DFT results

crystal & space group & method & result \\
\hline
MgGa2Se2S2 & C2 & r2SCAN & unit cell volume 330.1 Å³; number of atoms in the cell 14 \\
K$_3$Ag$_3$Bi$_2$ & No. 166 & r2SCAN+D3(BJ) & unit cell volume (hexagonal axes, 24 atoms) 741.1 Å³ \\
Ga$_2$Al$_4$P$_3$As$_3$ & No. 156 & LDA & unit cell volume 254.3 Å³; number of formula units Z 1 \\
PdAl2 & Fm-3m & optPBE-vdW & unit cell volume (Z = 4) 211.4 Å³ \\